| Crystal | Symmetry | Method | Remark | Electron effective mass m* [m0] |
|---|---|---|---|---|
| AlPbO3 | P-31m | MS-B86bl | doubtful: the gap is so narrow that the bands may be inverted | 0.08 |